DFT results

| formula | space group | system | functional | remark | formation energy with Fermi level in mid gap [eV] |
|---|---|---|---|---|---|
| KCuS | Pnma | native S interstitial (Sᵢ), in the growth that favours it most | r2SCAN+rVV10 with HSE06 band edges | further charges may be stable | 1.61 |
| NH₄CsF₂ | Pnma | S incorporated on the F sublattice (S_F), site 4c at 0.26 0.25 0.5, in equilibrium with the phases into which the crystal would decompose | r2SCAN with HSE06 band edges | further charges may be stable | 1.98 |
| Tm₄O₄(BO₃)Cl | P2₁/c | Be incorporated on the B sublattice (Be_B), in the growth that favours it most | r2SCAN with HSE06 band edges | - | -0.02 |
| Ag₂CdSiSe₄ | I4̄2m | antisite Se on the Cd sublattice (Se_Cd), in the growth that favours it most | r2SCAN+rVV10 with HSE06 band edges | further charges may be stable | 0.89 |
| HgCd7Te8 | F-43m | interstitial Cd, in the growth that favours it most | r2SCAN+rVV10 with HSE06 band edges | further charges may be stable | 1.18 |
| r-boron monosulfide | - | interstitial H (Hᵢ), in the growth that favours it most | r2SCAN+rVV10 with HSE06 band edges | - | 2.93 |
| dolomite-type MgSn(BO₃)₂ | - | Al incorporated on the Mg sublattice (Al_Mg), in the growth that favours it most | r2SCAN with HSE06 band edges | - | -0.03 |
| AgCuInGaTe₄ | I4̄ | interstitial H (Hᵢ), in the growth that favours it most | r2SCAN+rVV10 with HSE06 band edges | - | 1.88 |